First-principles data

At the r2SCAN shifted to the HSE06 gap level, Ba₂Al₃O₆F (P1̄, triclinic) shows a direct optical absorption onset E_onset at 1 μm⁻¹ of 6.74 eV, a calculated absorption onset relative to the band gap of 0.69 eV, a direct optical absorption onset E_onset at 10 μm⁻¹ of 7.32 eV, a direct absorption coefficient at 589 nm of 0.00 per μm and a theoretical maximum power conversion efficiency of a 0.5 μm thick solar cell from direct absorption of 0.0 %. According to r2SCAN shifted to the HSE06 gap, Ruddlesden-Popper Sr₂ZrO₄ has a direct optical absorption onset E_onset at 1 μm⁻¹ of 5.68 eV, a calculated absorption onset relative to the band gap of 0.95 eV, a direct optical absorption onset E_onset at 10 μm⁻¹ of 5.93 eV, a direct absorption coefficient at 589 nm of 0.00 per μm and a theoretical maximum power conversion efficiency of a 0.5 μm thick solar cell from direct absorption of 0.0 %. At the r2SCAN+rVV10 shifted to the HSE06 gap level, KNaGa2Cl8 (R-3) shows a direct optical absorption onset E_onset at 1 μm⁻¹ of 6.07 eV, a calculated absorption onset relative to the band gap of 0.02 eV, a direct optical absorption onset E_onset at 10 μm⁻¹ of 6.51 eV, a direct absorption coefficient at 589 nm of 0.00 per μm and a theoretical maximum power conversion efficiency of a 0.5 μm thick solar cell from direct absorption of 0.0 %. At the r2SCAN shifted to the HSE06 gap level, K₂MgPd₂O₆ (C2/m, monoclinic) shows a direct optical absorption onset E_onset at 1 μm⁻¹ of 3.45 eV, a calculated absorption onset relative to the band gap of 0.21 eV, a direct optical absorption onset E_onset at 10 μm⁻¹ of 3.57 eV, a direct absorption coefficient at 589 nm of 0.00 per μm and a theoretical maximum power conversion efficiency of a 0.5 μm thick solar cell from direct absorption of 1.4 %.